DFT results

| Crystal | Space group | Theory | Result |
|---|---|---|---|
| SnGeO4 | Cmmm | rigid-ion Morse (force field) | volume of the unit cell 127.6 Å³; number of atoms in the cell 12 |
| tetragonal Pb4CGe3 | No. 115 | AM05 | unit-cell volume 228.1 Å³; number of formula units Z 1 |
| Ba2TiRuO6 | P4/mmm | MACE-MPA-0 (machine-learned potential) | unit-cell volume 133.0 Å³; number of atoms in the cell 10 |
| tetragonal Ni | No. 139 | PBEsol | volume of the unit cell 20.96 Å³; number of atoms in the cell 2 |